Simulation summary

We ran GGA-PBEsol on tetragonal ordered LaTa1.5Nb0.5Ru3 (space group I4mm, No. 107) and found that its N(E) within ~0.4 eV of EF is 0.627 states/eV per atom, its polycrystalline shear modulus in the Voigt-Reuss-Hill approximation is 62.24 GPa, its polycrystalline Young's modulus (Hill) is 164.4 GPa, its highest Γ-point phonon frequency of the simulation cell is 234.0 cm^-1, its polycrystalline Poisson's ratio ν (Hill average) is 0.321 and its vL (polycrystal) is 4.434 km/s.

We ran r²SCAN on KYbW2O8 (space group C2/c) and found that its electric field gradient (EFG) Vzz at potassium nuclei is 0.61 ×10²¹ V/m², its ηQ(K) is 0.06, its size of the K NMR quadrupolar coupling CQ is 0.888 MHz, its highest zero-field quadrupole resonance frequency of the K nuclei is 0.444 MHz, its electric field gradient (EFG) Vzz at tungsten nuclei is 28.5 ×10²¹ V/m² and its ηQ(W) is 0.81.